{"formula": "Ba2InBiO", "sg": "P21/m", "case": "at T = 300 K", "xc": "r2SCAN+rVV10", "a-axis lattice thermal conductivity [W/(m·K)]": 1.7, "phonon thermal conductivity along b [W/(m·K)]": 2.6, "c-axis lattice thermal conductivity [W/(m·K)]": 1.3}
{"formula": "Rb2AgPS4", "sg": "P-1", "case": "at T = 300 K", "xc": "r2SCAN+rVV10", "phonon thermal conductivity (κph) [W/(m·K)]": 0.50, "lattice thermal conductivity κl in the absence of isotopic disorder [W/(m·K)]": 0.50, "lattice thermal conductivity at a crystallite size of 100 nm [W/(m·K)]": 0.43, "lattice thermal diffusivity [mm²/s]": 0.36, "isochoric heat capacity Cv [MJ/(m³ K)]": 1.40, "heat-capacity-weighted relative anharmonic linewidth (% of phonon frequency)": 7.2}
{"formula": "Na5ReO6", "sg": "C2/m", "case": "at T = 300 K", "xc": "r2SCAN", "phonon thermal conductivity (κph) [W/(m·K)]": 2.9, "lattice thermal conductivity κl in the absence of isotopic disorder [W/(m·K)]": 2.9, "lattice thermal conductivity at a crystallite size of 100 nm [W/(m·K)]": 2.3, "lattice thermal diffusivity [mm²/s]": 1.1, "isochoric heat capacity Cv [MJ/(m³ K)]": 2.79, "heat-capacity-weighted relative anharmonic linewidth (% of phonon frequency)": 4.3}
{"formula": "PtIn", "sg": "C2/m", "case": "at 300 K", "xc": "r2SCAN", "remark": "metallic, and in good metals electrons carry most of the heat; the lattice part leaves out scattering by electrons, so may be too high", "phonon thermal conductivity (κph) [W/(m·K)]": 1.4, "lattice thermal conductivity κl in the absence of isotopic disorder [W/(m·K)]": 1.4, "lattice thermal conductivity at a crystallite size of 100 nm [W/(m·K)]": 1.1, "lattice thermal diffusivity [mm²/s]": 0.65, "isochoric heat capacity Cv [MJ/(m³ K)]": 2.14, "heat-capacity-weighted relative anharmonic linewidth (% of phonon frequency)": 4.8}
{"formula": "SrNiTeO6", "sg": "P312", "case": "at T = 600 K", "xc": "r2SCAN+U", "a-axis lattice thermal conductivity [W/(m·K)]": 6.1, "phonon thermal conductivity along b [W/(m·K)]": 6.1, "c-axis lattice thermal conductivity [W/(m·K)]": 2.9}
{"formula": "Zn2SiF8", "sg": "C2/m", "case": "at T = 300 K", "xc": "r2SCAN", "phonon thermal conductivity (κph) [W/(m·K)]": 4.0, "lattice thermal conductivity κl in the absence of isotopic disorder [W/(m·K)]": 4.0, "lattice thermal conductivity at a crystallite size of 100 nm [W/(m·K)]": 3.1, "lattice thermal diffusivity [mm²/s]": 1.3, "isochoric heat capacity Cv [MJ/(m³ K)]": 3.02, "heat-capacity-weighted relative anharmonic linewidth (% of phonon frequency)": 4.4}
{"formula": "M'-type YbTaO4", "case": "at T = 600 K", "xc": "r2SCAN", "a-axis lattice thermal conductivity [W/(m·K)]": 3.7, "phonon thermal conductivity along b [W/(m·K)]": 2.4, "c-axis lattice thermal conductivity [W/(m·K)]": 3.7}
{"formula": "TbCuB5O10", "sg": "Ibam", "case": "at T = 300 K", "xc": "r2SCAN", "a-axis lattice thermal conductivity [W/(m·K)]": 2.8, "phonon thermal conductivity along b [W/(m·K)]": 4.7, "c-axis lattice thermal conductivity [W/(m·K)]": 7.9}
{"formula": "delta′-NbN", "sg": "P63/mmc", "case": "at 600 K", "xc": "r2SCAN", "remark": "metallic, and in good metals electrons carry most of the heat; by r2SCAN, their part is 41 W/(m K) at 300 K; the lattice part leaves out scattering by electrons, so may be too high", "a-axis lattice thermal conductivity [W/(m·K)]": 64, "phonon thermal conductivity along b [W/(m·K)]": 64, "c-axis lattice thermal conductivity [W/(m·K)]": 51}
{"formula": "BaSrMnS3", "sg": "Pnma", "case": "at T = 300 K", "xc": "r2SCAN+rVV10", "a-axis lattice thermal conductivity [W/(m·K)]": 2.5, "phonon thermal conductivity along b [W/(m·K)]": 3.2, "c-axis lattice thermal conductivity [W/(m·K)]": 1.9}
{"formula": "Mg2NiO3", "sg": "C2/m", "case": "at T = 300 K", "xc": "r2SCAN+U", "phonon thermal conductivity (κph) [W/(m·K)]": 24, "lattice thermal conductivity κl in the absence of isotopic disorder [W/(m·K)]": 25, "lattice thermal conductivity at a crystallite size of 100 nm [W/(m·K)]": 13, "lattice thermal diffusivity [mm²/s]": 7.1, "isochoric heat capacity Cv [MJ/(m³ K)]": 3.41, "heat-capacity-weighted relative anharmonic linewidth (% of phonon frequency)": 0.96}
{"formula": "CaRh2O4", "sg": "Fd-3m", "case": "at 600 K", "xc": "r2SCAN", "phonon thermal conductivity (κph) [W/(m·K)]": 9.3, "lattice thermal conductivity κl in the absence of isotopic disorder [W/(m·K)]": 9.4, "lattice thermal conductivity at a crystallite size of 100 nm [W/(m·K)]": 6.3, "lattice thermal diffusivity [mm²/s]": 3.0, "isochoric heat capacity Cv [MJ/(m³ K)]": 3.08, "heat-capacity-weighted relative anharmonic linewidth (% of phonon frequency)": 1.7}
{"formula": "Li3CeSb2", "sg": "P-3m1", "case": "at T = 600 K", "xc": "r2SCAN", "a-axis lattice thermal conductivity [W/(m·K)]": 2.2, "phonon thermal conductivity along b [W/(m·K)]": 2.2, "c-axis lattice thermal conductivity [W/(m·K)]": 1.9}
{"formula": "CrOSe", "sg": "C2/m", "case": "at T = 600 K", "xc": "r2SCAN", "a-axis lattice thermal conductivity [W/(m·K)]": 7.3, "phonon thermal conductivity along b [W/(m·K)]": 9.1, "c-axis lattice thermal conductivity [W/(m·K)]": 10}
{"formula": "Ba2OS", "sg": "Pmn21", "case": "at T = 300 K", "xc": "r2SCAN+rVV10", "phonon thermal conductivity (κph) [W/(m·K)]": 2.1, "lattice thermal conductivity κl in the absence of isotopic disorder [W/(m·K)]": 2.1, "lattice thermal conductivity at a crystallite size of 100 nm [W/(m·K)]": 1.7, "lattice thermal diffusivity [mm²/s]": 1.4, "isochoric heat capacity Cv [MJ/(m³ K)]": 1.46, "heat-capacity-weighted relative anharmonic linewidth (% of phonon frequency)": 4.4}
{"formula": "Ga3AlO6", "sg": "R-3", "case": "at T = 600 K", "xc": "r2SCAN", "a-axis lattice thermal conductivity [W/(m·K)]": 5.6, "phonon thermal conductivity along b [W/(m·K)]": 5.6, "c-axis lattice thermal conductivity [W/(m·K)]": 6.8}
{"formula": "CdSc2S4 thiospinel", "case": "at T = 300 K", "xc": "r2SCAN", "phonon thermal conductivity (κph) [W/(m·K)]": 6.8, "lattice thermal conductivity κl in the absence of isotopic disorder [W/(m·K)]": 6.8, "lattice thermal conductivity at a crystallite size of 100 nm [W/(m·K)]": 3.5, "lattice thermal diffusivity [mm²/s]": 4.0, "isochoric heat capacity Cv [MJ/(m³ K)]": 1.68, "heat-capacity-weighted relative anharmonic linewidth (% of phonon frequency)": 1.5}
{"formula": "Ag2AuAlF6", "sg": "C2/m", "case": "at 300 K", "xc": "r2SCAN", "a-axis lattice thermal conductivity [W/(m·K)]": 2.5, "phonon thermal conductivity along b [W/(m·K)]": 0.83, "c-axis lattice thermal conductivity [W/(m·K)]": 1.3}
{"formula": "Cu2(AsO4)Cl", "sg": "P21/m", "case": "at T = 300 K", "xc": "r2SCAN", "a-axis lattice thermal conductivity [W/(m·K)]": 2.1, "phonon thermal conductivity along b [W/(m·K)]": 3.1, "c-axis lattice thermal conductivity [W/(m·K)]": 4.1}
{"formula": "SrB4S7", "sg": "Pmn21", "case": "at T = 300 K", "xc": "r2SCAN", "a-axis lattice thermal conductivity [W/(m·K)]": 3.0, "phonon thermal conductivity along b [W/(m·K)]": 4.9, "c-axis lattice thermal conductivity [W/(m·K)]": 5.5}
{"formula": "CaPO3", "sg": "P21/c", "case": "at T = 300 K", "xc": "r2SCAN", "a-axis lattice thermal conductivity [W/(m·K)]": 5.5, "phonon thermal conductivity along b [W/(m·K)]": 2.7, "c-axis lattice thermal conductivity [W/(m·K)]": 4.3}
{"formula": "Bi2MnSnO6", "sg": "R3", "case": "at T = 300 K", "xc": "r2SCAN+U", "phonon thermal conductivity (κph) [W/(m·K)]": 2.9, "lattice thermal conductivity κl in the absence of isotopic disorder [W/(m·K)]": 2.9, "lattice thermal conductivity at a crystallite size of 100 nm [W/(m·K)]": 2.1, "lattice thermal diffusivity [mm²/s]": 1.2, "isochoric heat capacity Cv [MJ/(m³ K)]": 2.47, "heat-capacity-weighted relative anharmonic linewidth (% of phonon frequency)": 4.8}
{"formula": "tetragonal CsAuCl3 perovskite", "case": "at T = 300 K", "xc": "r2SCAN+rVV10", "phonon thermal conductivity (κph) [W/(m·K)]": 0.51, "lattice thermal conductivity κl in the absence of isotopic disorder [W/(m·K)]": 0.52, "lattice thermal conductivity at a crystallite size of 100 nm [W/(m·K)]": 0.47, "lattice thermal diffusivity [mm²/s]": 0.38, "isochoric heat capacity Cv [MJ/(m³ K)]": 1.36, "heat-capacity-weighted relative anharmonic linewidth (% of phonon frequency)": 7.6}
{"formula": "YBiMg2O6", "sg": "R3", "case": "at T = 600 K", "xc": "r2SCAN", "a-axis lattice thermal conductivity [W/(m·K)]": 3.7, "phonon thermal conductivity along b [W/(m·K)]": 3.7, "c-axis lattice thermal conductivity [W/(m·K)]": 3.5}
{"formula": "NaMnAs", "sg": "P4/nmm", "case": "at T = 300 K", "xc": "r2SCAN", "phonon thermal conductivity (κph) [W/(m·K)]": 4.5, "lattice thermal conductivity κl in the absence of isotopic disorder [W/(m·K)]": 4.5, "lattice thermal conductivity at a crystallite size of 100 nm [W/(m·K)]": 3.4, "lattice thermal diffusivity [mm²/s]": 2.4, "isochoric heat capacity Cv [MJ/(m³ K)]": 1.92, "heat-capacity-weighted relative anharmonic linewidth (% of phonon frequency)": 1.2}
{"formula": "GaTaO4", "sg": "Pna21", "case": "at 600 K", "xc": "r2SCAN", "phonon thermal conductivity (κph) [W/(m·K)]": 2.6, "lattice thermal conductivity κl in the absence of isotopic disorder [W/(m·K)]": 2.6, "lattice thermal conductivity at a crystallite size of 100 nm [W/(m·K)]": 2.2, "lattice thermal diffusivity [mm²/s]": 0.71, "isochoric heat capacity Cv [MJ/(m³ K)]": 3.57, "heat-capacity-weighted relative anharmonic linewidth (% of phonon frequency)": 5.4}
{"formula": "NbNiIn", "sg": "F-43m", "case": "at T = 300 K", "xc": "r2SCAN", "phonon thermal conductivity (κph) [W/(m·K)]": 15, "lattice thermal conductivity κl in the absence of isotopic disorder [W/(m·K)]": 16, "lattice thermal conductivity at a crystallite size of 100 nm [W/(m·K)]": 9.1, "lattice thermal diffusivity [mm²/s]": 7.0, "isochoric heat capacity Cv [MJ/(m³ K)]": 2.19, "heat-capacity-weighted relative anharmonic linewidth (% of phonon frequency)": 0.75}
{"formula": "NaPb2LaS4", "sg": "I4/mmm", "case": "at 300 K", "xc": "r2SCAN+rVV10", "a-axis lattice thermal conductivity [W/(m·K)]": 2.4, "phonon thermal conductivity along b [W/(m·K)]": 2.4, "c-axis lattice thermal conductivity [W/(m·K)]": 2.0}
{"formula": "MnZr4(PO4)6", "sg": "R-3", "case": "at 300 K", "xc": "r2SCAN+U", "phonon thermal conductivity (κph) [W/(m·K)]": 1.6, "lattice thermal conductivity κl in the absence of isotopic disorder [W/(m·K)]": 1.6, "lattice thermal conductivity at a crystallite size of 100 nm [W/(m·K)]": 1.4, "lattice thermal diffusivity [mm²/s]": 0.86, "isochoric heat capacity Cv [MJ/(m³ K)]": 1.91, "heat-capacity-weighted relative anharmonic linewidth (% of phonon frequency)": 4.1}
{"formula": "CoFeCrO4", "sg": "Imma", "case": "at T = 300 K", "xc": "r2SCAN+U", "a-axis lattice thermal conductivity [W/(m·K)]": 28, "phonon thermal conductivity along b [W/(m·K)]": 31, "c-axis lattice thermal conductivity [W/(m·K)]": 25}
{"formula": "clinopyroxene MgGeO3", "sg": "C2/c", "case": "at T = 600 K", "xc": "r2SCAN", "phonon thermal conductivity (κph) [W/(m·K)]": 6.2, "lattice thermal conductivity κl in the absence of isotopic disorder [W/(m·K)]": 6.2, "lattice thermal conductivity at a crystallite size of 100 nm [W/(m·K)]": 4.6, "lattice thermal diffusivity [mm²/s]": 1.8, "isochoric heat capacity Cv [MJ/(m³ K)]": 3.45, "heat-capacity-weighted relative anharmonic linewidth (% of phonon frequency)": 2.8}
{"formula": "GaNbO4", "sg": "Pnc2", "case": "at T = 600 K", "xc": "r2SCAN", "a-axis lattice thermal conductivity [W/(m·K)]": 3.5, "phonon thermal conductivity along b [W/(m·K)]": 3.2, "c-axis lattice thermal conductivity [W/(m·K)]": 2.2}